DFT results

Nb2TiSiC4 (space group P3m1), +0.8% uniaxial strain along [11-20]
functional: PBEsol+DMFT
electronic heat capacity coefficient γ: 10.472 mJ/(mol K²)